[r2SCAN+rVV10] scandium thiophosphate (C2/m, no. 12): E_form = -1.08 eV atom⁻¹
[r2SCAN+rVV10] CsScTiO4 (P21/m): E_form = -3.25 eV atom⁻¹